r²SCAN gives half-Heusler ScRhTe (1 1 1) (terminated by half a layer of Te, with Rh beneath, from the bulk band edges) a surface electron affinity χ of 3.98 eV. HSE gives Ni2FeO2(BO3) ludwigite (0 0 1) (terminated by half a layer of Ni3O4, with NiFe2O6B2 beneath, from the bulk band edges) a surface electron affinity χ of 3.76 eV. r2SCAN+rVV10 predicts that the (001) surface of Ba2ZnS3 [Pnma] (ending in Ba over S, from the bulk band edges) has a surface electron affinity χ of 1.87 eV. GGA-PBEsol gives the (010) surface of CuZnGaSe3 [Cm] (4.0 Å film) a surface electron affinity χ of 3.65 eV. HSE predicts that the (0001) surface of HgAs2 [P-3m1] (ending in As over As, from the bulk band edges) has a surface electron affinity χ of 4.37 eV. r²SCAN predicts that Cu3PSe3S (0 0 1) [Cm, no. 8] (terminated by half a layer of Cu, with 2 Se beneath, from the bulk band edges) has a surface electron affinity χ of 4.10 eV. rVV10 gives an ultrathin sheet of HfZrSSe3 [Cm, no. 8] (2 layers thick) a surface electron affinity χ of 5.26 eV. HSE gives copper monofluorophosphate (0 1 1) [P-1, no. 2] (F-terminated, with O beneath, from the bulk band edges) a surface electron affinity χ of 4.85 eV. r²SCAN predicts that the (0001) surface of ZnFeIrO6 [P-31c] (ending in half a plane of Zn over 3 O, from the bulk band edges) has a surface electron affinity χ of 6.04 eV. HSE gives Ag2HgSnTe2Se2 (1 0 0) [C2, no. 5] (terminated by half a layer of Ag, with Te beneath, from the bulk band edges) a surface electron affinity χ of 4.77 eV. HSE gives the (112) surface of kesterite Ag2ZnGeS4 [I-4] (ending in S over 2 S, from the bulk band edges) a surface electron affinity χ of 4.76 eV. HSE predicts that the (010) surface of InVO4 [Cmcm] (ending in half a plane of In over 2 O, from the bulk band edges) has a surface electron affinity χ of 5.26 eV. r²SCAN predicts that MgAu2F8 (0 0 1) [P21/c, no. 14] (F-terminated, with F and Au beneath, from the bulk band edges) has a surface electron affinity χ of 6.84 eV. HSE predicts that the neutral S vacancy (site 2 of 2) in a sheet of ZrS2Br2 (cell size N_atoms = 30) (remark: doubtful) has an electron affinity χ of 4.26 eV. HSE predicts that an ultrathin sheet of CoC4N2H4Cl2 has an electron affinity χ of 3.61 eV. HSE gives Ag3Ga2AlSe6 (1 0 5) [I-4, no. 82] (Ag-terminated, with Se, Ag, AlSe, Se, GaSe, Ag, Se, Ag and AlSe beneath, from the bulk band edges) a surface electron affinity χ of 4.36 eV. HSE gives the (101) surface of Gd5Y3O12 [I212121] (ending in GdO2 over Y2O, from the bulk band edges) a surface electron affinity χ of 0.48 eV. HSE predicts that the (1 3 0) facet of CaAlO(BO3) [Ccc2, no. 37] (O-terminated, with Ca (out of CaB), B (out of CaB), O and 3 O beneath, from the bulk band edges) has a surface electron affinity χ of 1.18 eV. HSE predicts that defect chalcopyrite zinc thiogallate (1 1 0) [I-4, no. 82] (terminated by half a layer of GaS2, with ZnGaS2 beneath, from the bulk band edges) has a surface electron affinity χ of 4.07 eV. r2SCAN+rVV10 gives Ca2GeS4 (1 1 0) [Pnma, no. 62] (S-terminated, with S beneath, from the bulk band edges) a surface electron affinity χ of 3.98 eV. HSE predicts that monoclinic hafnium oxide (1 1 -1) [P21/c, no. 14] (O-terminated, with O and O beneath, from the bulk band edges) has a surface electron affinity χ of 2.23 eV. In experiments on HfO2 (phase not stated), the surface electron affinity is 2.5 eV. HSE predicts that the (010) surface of Sr4RhTaO8 [Cmmm] (ending in 2 O over 2 Sr, from the bulk band edges) has a surface electron affinity χ of 0.31 eV. HSE gives TcSbO2F8 (1 0 -1) [P21/c, no. 14] (terminated by O (out of OF2), with O, F (out of OF2), Tc (out of TcF), 2 F, F, 2 F, F (out of TcF), OF (out of OF2), Sb, O, Sb, 2 F (out of OF2) and TcF beneath, from the bulk band edges) a surface electron affinity χ of 5.29 eV. r²SCAN predicts that the (100) surface of C [Fd-3m] (ending in C over C, from the bulk band edges) has a surface electron affinity χ of 1.67 eV. Measurements on it find a surface electron affinity of 0.7 eV (diamond, single crystal, (100) face, clean surface, after 1150 C anneal, UPS). HSE gives the (101) surface of RbLaF4 [Pnma] (ending in Rb over F and F, from the bulk band edges) a surface electron affinity χ of -0.70 eV. HSE predicts that InCu3O2 (0 1 0) [Cmce, no. 64] (11.0 Å thick layer) has a surface electron affinity χ of 4.14 eV. HSE predicts that C12H12CdN12 (0 0 1) [P-1, no. 2] (N-terminated, with C (out of CH) and C beneath, from the bulk band edges) has a surface electron affinity χ of 2.36 eV. r²SCAN predicts that CoSc7Cl12 (10-10) [R-3, no. 148] (Cl-terminated, with Cl, half a layer of Sc2Cl2, ScCl, Cl, ScCl and CoSc beneath, from the bulk band edges) has a surface electron affinity χ of 3.94 eV. GGA-PBEsol predicts that Pb5HgTe6 (0 1 0) [C2/m, no. 12] (20.3 Å thick layer) has a surface electron affinity χ of 4.38 eV. HSE gives SrCaTi2O6 (0 1 0) [Pmc21, no. 26] (terminated by 2 O, with O beneath, from the bulk band edges) a surface electron affinity χ of 3.18 eV. HSE gives MgCdZn2Te4 (1 1 0) [I-42m, no. 121] (MgCdTe2-terminated, with Zn2Te2 beneath, from the bulk band edges) a surface electron affinity χ of 3.50 eV. r2SCAN+D3(BJ)-ATM gives GaAl2As2Sb (0 1 0) [Imm2, no. 44] (6.2 Å thick layer) a surface electron affinity χ of 4.67 eV.